First-principles data

With the study of doping limits (r2SCAN+rVV10, against HSE06's band edges), we obtain for alpha-molybdenum trioxide (Pnma, #62) a p-type doping limit above the VBM of 1.20 eV.
With r2SCAN+rVV10, we obtain for ZnIn2Te2S2 (C2, #5) a per-atom electron population of the occupied Zn(3d) states of 10, a VBM-referenced center of mass of the occupied Zn 3d partial DOS of -6.90 eV, a per-atom electron population of the occupied In(5s) states of 1.0, a VBM-referenced center of mass of the occupied In 5s partial DOS of -6.37 eV, a per-atom electron population of the occupied In(5p) states of 1.6 and a per-atom electron population of the occupied Te(5s) states of 1.8.
With HSE06, we obtain for Pb2HfNbO6 (P4/mmm) (P4/mmm order with 67% unlike pairs) a DOS within ~0.4 eV of E_F of 0.369 states/eV per atom.
Calculations on ZrNiCuSi2 (I-4m2, #119) with r²SCAN yield an electrical resistivity at 300 K of 12.3 μΩ·cm.
With the study of a defect in HSE06 (with r2SCAN's lattice and size correction), we obtain for hydrogen at an interstitial site (H_{i}) in InAlN2 (Pna21, #33) an E_f(H_i⁺, E_F = E_VBM) from HSE06 referenced to H2(g) of -0.58 eV.
With r²SCAN, we obtain for Zr4Ni2Ga5 (P2/m, #10) an absorptive part of the interband relative permittivity at 0.5 eV of 64, an absorptive part of the interband relative permittivity at 0.75 eV of 47, an absorptive part of the interband relative permittivity at 1 eV of 31, an absorptive part of the interband relative permittivity at 1.25 eV of 26, an absorptive part of the interband relative permittivity at 1.5 eV of 23 and an absorptive part of the interband relative permittivity at 2 eV of 23.
With r2SCAN with HSE06 band edges, we obtain for a substitutional zirconium impurity at the titanium site (Zr_{Ti}) in anatase titanium dioxide (at the chemical potential limit most favorable to the defect) (remark: further charges may be stable) a formation energy in the 0 charge state with the Fermi level at the valence band maximum of 0.46 eV.
Calculations on P63/mmc Re(0001) on P41212 SiO2(100), fit 4 with r2SCAN+rVV10 with HSE06 band edges (remark: this method failed a lab check: a barrier's change between two metals on one substrate) yield an n-type Schottky barrier height of 3.52 eV and a p-type Schottky barrier height of 4.04 eV.
Calculations on BeInVF6 (P1) with r2SCAN+U+rVV10 yield an average QTAIM charge of Be of 1.78 e, an average QTAIM charge of In of 0.97 e, an average QTAIM charge of V of 2.11 e and an average QTAIM charge of F of -0.81 e.
With r2SCAN+rVV10, we obtain for Ta-Ti-Ge-Nb-O glass (cation ratio Ta:Ti:Ge:Nb = 50:22:20:8) (remark: a learned potential made the glass) a harmonic heat capacity at 500 K of 0.448 kJ/(kg K) and a harmonic heat capacity at 600 K of 0.465 kJ/(kg K).
With r2SCAN + SOC, we obtain for digallium pentatelluride (I4/m, #87) (remark: The undoped crystal's own electrons and holes change the coefficient by 10 μV/K or more up to 10¹⁸ per cm³ at 900 K, and the second set's often at heavier doping and lower temperature too. Those values hang on the gap, and on giving electrons and holes the same relaxation time. r2SCAN usually makes a gap too narrow. HSE06 gives these bands a gap of 1.44 eV) a relaxation-time-normalized electrical conductivity of the undoped crystal parallel to the a axis at 600 K of 0.00032 ×10¹⁸ per Ω m s, a relaxation-time-normalized electrical conductivity of the undoped crystal parallel to the a axis at 900 K of 0.022 ×10¹⁸ per Ω m s, a σ_c/τ (undoped, 600 K) of 0.00033 ×10¹⁸ per Ω m s and a σ_c/τ (undoped, 900 K) of 0.021 ×10¹⁸ per Ω m s.
With r²SCAN, we obtain for BaNbRhAs2 (I-4m2, #119) a Re(ε) at 633 nm of 14 and an imaginary part of the dielectric function at 633 nm of 10.
With r²SCAN, we obtain for TlAg2RhF6 (R-3, #148) an in-plane (ab) hole effective mass of 2.8 m0 and an effective hole mass along the crystallographic c axis of 3.7 m0.
With WC, we obtain for Pt2Mo-type VNi2 a DOS within ~0.2 eV of E_F of 0.856 states/eV per atom and an average electron speed at the Fermi level of 3.500 10⁵ m/s.
With r2SCAN+rVV10, we obtain for Ba4TiAs4 (P-43n, #218) an energy spacing of the two uppermost valence bands of 0.00 eV.
Calculations on La2GaAl2Ge (P-6m2, #187) ((0001) in-plane biaxial strain of -0.5%) with r2SCAN+SOC yield a DOS within ~0.2 eV of E_F of 0.401 states/eV per atom.
Calculations on BaIrInSn (R3m, #160) with r²SCAN yield an unscreened free-carrier plasma energy ħω_p of 4.20 eV, a minimum unscreened plasma energy over polarizations of 3.46 eV, an energy of the lowest plasmon mode of 10.98 eV, a −ε_1/ε_2 at 633 nm of 0.58, an α_s (opaque sample) of 47 % and a light transmittance τ_v of a 10 nm layer of 45 %.
Calculations on La4ScIn5 (P4/mmm, #123) with r²SCAN yield a Sc–In nearest-neighbor distance of 3.12 Å and a La–In nearest-neighbor distance of 3.41 Å.
Calculations on KNbMoO6 (P3, #143) with r²SCAN yield an electron effective mass m* of 5.70 m0.
Calculations on a neutral Mg vacancy (4-fold site) in CaMg2AsSb (P3m1) (45-atom cell) with r²SCAN yield a mean outward NN displacement Δr around the defect of -0.053 Å and a largest atomic shift in the host crystal of 0.240 Å.
With r²SCAN, we obtain for the (110) surface of WRh (P4/mmm) (9.7 Å film) a DOS within ~0.2 eV of E_F of 0.806 states/eV per atom.
Calculations on Ga2AlN3 (I-4m2) (at 5 GPa) with PBEsol yield a lowest optical phonon frequency at Γ (imaginary shown as negative) of 175.0 cm⁻¹, a mean phonon thermal conductivity κ_ph at a temperature of 300 K of 133.9 W/(m K), an in-plane (⊥ c) lattice thermal conductivity at room temperature of 151.9 W/(m K) and an isotopically pure lattice thermal conductivity κ_pure at room temperature, averaged over x, y and z of 147.8 W/(m K).
Calculations on Y8Si (C2/m, #12) with r²SCAN yield an E_hull (compound itself excluded from the hull) of 47 meV/atom, a cohesive energy of the solid of 4.37 eV atom⁻¹ and a Fermi-level density of states of 0.69 per eV per atom.
With r²SCAN, we obtain for Sc2Zn5Al (Amm2, #38) an Eliashberg coupling constant λ of 0.40, a partial λ of the lowest three phonon branches relative to λ_tot of 28 %, a critical temperature for superconductivity of 0.26 K, an anisotropic T_c of 0.32 K, a critical temperature T_c estimated with McMillan's equation of 0.32 K and an Allen–Dynes T_c of 0.33 K.